DFT results

HSE gives BeCd3Te4 (#25) a calculated band gap E_g of 1.91 eV.

r²SCAN gives K3PrTb2O6 (#12) an energy separation between the two highest valence bands of 0.00 eV.